Within r²SCAN, Ta4Ru5In (space group P4/mmm) is found to have a total spin moment M_spin with spin–orbit coupling (SOC) of 1.54 μB per formula unit. YbCdP2O7 (space group P-1) was studied in r²SCAN, where its total spin moment M_spin with spin–orbit coupling (SOC) equals 0.10 μB per formula unit. Cs2LaU3O12 (space group R-3m) was studied in r²SCAN, where its total spin moment M_spin with spin–orbit coupling (SOC) equals 0.00 μB per formula unit. Within r2SCAN+rVV10, CaLa2SnO (space group P4/mmm) is found to have a total spin moment M_spin with spin–orbit coupling (SOC) of 0.50 μB per formula unit. Within r²SCAN, Y4NiBi (space group P21/m) is found to have a total spin moment M_spin with spin–orbit coupling (SOC) of 0.72 μB per formula unit.